1. LaB4 (No. 127): r2SCAN meta-GGA net moment 0.00 μB per atom
2. Nb4Ru2CN (No. 164): r2SCAN meta-GGA volume 13.7 Å³ per atom